VRh₃Na₄S₈ [R3̄m] / r2SCAN / ab-plane effective electron mass 3.1 m₀ / electron effective mass along c 6.0 m₀
K₂MgN₄H₈ [P2₁/c] / r2SCAN / electron effective mass perpendicular to the ab plane 0.45 m₀ / electron effective mass along [010] 0.46 m₀ / conduction-band effective mass along a 0.52 m₀
VHfCa₂O₆ [C2/m] / r2SCAN+U / electron eff. mass (3° off the (100) normal) 0.87 m₀ / electron effective mass along [010] 1.7 m₀ / electron effective mass at 3° from the c axis 1.7 m₀
La3Ga5ZrO14 [P321] / r2SCAN / ab-plane effective electron mass 0.54 m₀ / electron effective mass along c 0.40 m₀